First-principles data

r2SCAN meta-GGA run on fcc yttrium [Fm-3m] finished: CIE 1976 lightness = 80, CIELAB a* = -2, b* value = 2, CIELAB chroma = 3